Q: What does DFT-HSE06 give for the (100) face of SrAl₄O₇ in Pmn2₁ (outermost layer Al, subsurface 2 O, from the bulk band edges)?
A: The surface electron affinity is 2.16 eV.

Task: estimate the HSE06+D3 result for a two-dimensional (2D) nanosheet of PbZnTe₂ in P3m1 (number of layers: 2) (remark: doubtful).
Answer: surface electron affinity 4.14 eV

Task: estimate the DFT-HSE06 result for the (111) face of Fe₃F₈·2H₂O in P-1 (outermost layer 2 H, subsurface O, half a plane of F and F, from the bulk band edges).
Answer: surface electron affinity 4.50 eV

Task: estimate the DFT-HSE06 result for the (10-10) face of BiHfSbO₆ in P-31c (outermost layer half a plane of Bi₂O₄, subsurface HfSb, from the bulk band edges).
Answer: surface electron affinity 3.06 eV

Q: What does DFT (LDA) give for the (010) face of Al₂Ge₂O₇ in P2₁/c (4.8 Å slab)?
A: The surface electron affinity is 4.87 eV.

Task: estimate the DFT-r2SCAN result for the (21-34) face of La₆WO₁₂ in R-3 (outermost layer 2 O, subsurface La₆WO₈, from the bulk band edges).
Answer: surface electron affinity 1.50 eV

Task: estimate the r²SCAN+rVV10 result for the (110) face of Ba₄Bi₂O in I4mm (outermost layer half a plane of Ba, subsurface Ba₂Bi₂O, from the bulk band edges).
Answer: surface electron affinity 1.44 eV

Task: estimate the DFT-HSE06 result for the (001) surface of BaZrN2 in P4/nmm (ending in Ba over N, from the bulk band edges).
Answer: surface electron affinity 0.48 eV

Task: estimate the DFT-HSE06 result for the (001) face of Ca₂GaMoO₆ in P2₁/c (outermost layer half a plane of Ca₂O₂, subsurface 2 O, from the bulk band edges).
Answer: surface electron affinity 1.34 eV

Task: estimate the DFT-HSE06 result for a sheet of SnWMoS6.
Answer: electron affinity 5.27 eV

Task: estimate the DFT-HSE06 result for the (001) face of La₁₁Y₅O₂₄ in C2 (outermost layer LaO₂, subsurface LaYO₂, LaO₂, LaO₂, Y₂O₂, LaO₂, LaO₂ and La₂O, from the bulk band edges).
Answer: surface electron affinity 0.26 eV

Task: estimate the DFT-PBEsol result for the (100) face of ordered In₀.₄Ga₀.₆P in I-4m2 (4.0 Å slab).
Answer: surface electron affinity 3.86 eV